Simulation summary

At the r²SCAN level, tetragonal NdRu4B4 [I4_1/acd] shows a DOS at the Fermi level of 0.76 per eV per atom.
At the r²SCAN level, monoclinic Co4Al13 [C2/m] shows a DOS at the Fermi level of 0.22 per eV per atom.
According to r²SCAN, orthorhombic Y4Mg5Sn6 [Cmc2_1] has a DOS at the Fermi level of 0.10 per eV per atom.
According to r²SCAN, Ca2AuAl7 [P4mm] has a DOS at the Fermi level of 0.24 per eV per atom.
At the r2SCAN+U level, CaFe2O2(PO4)2 [Fddd] shows a DOS at the Fermi level of 0.031 per eV per atom.
According to r²SCAN, orthorhombic Ca2Cu3In [Fmmm] has a DOS at the Fermi level of 0.58 per eV per atom.
At the r2SCAN+rVV10 level, orthorhombic Y4SnTe2S [Imma] shows a DOS at the Fermi level of 0.38 per eV per atom.
According to r²SCAN, monoclinic Sc5TiC4 [C2/m] has a DOS at the Fermi level of 0.20 per eV per atom.
According to r2SCAN+rVV10, monoclinic Ta4Pd3Te16 [C2/m] has a DOS at the Fermi level of 0.38 per eV per atom.
At the r²SCAN level, B20 RhSi [P2_13] shows a DOS at the Fermi level of 0.12 per eV per atom.
According to r²SCAN, orthorhombic TiWB3 [Cmcm] has a DOS at the Fermi level of 0.25 per eV per atom.
At the r²SCAN level, La3Pd2Zn4 [C2/m] shows a DOS at the Fermi level of 0.68 per eV per atom.
At the r²SCAN level, orthorhombic EuAl3CmO7 [Cmm2] shows a DOS at the Fermi level of 0.049 per eV per atom.
According to r²SCAN, orthorhombic YbPdIn4 [Cmcm] has a DOS at the Fermi level of 0.46 per eV per atom.
According to r²SCAN, Pd3Ag2Sn [Cmmm] has a DOS at the Fermi level of 0.25 per eV per atom.
At the r²SCAN level, trigonal Ta3VGa2C2 [P3m1] shows a DOS at the Fermi level of 0.38 per eV per atom.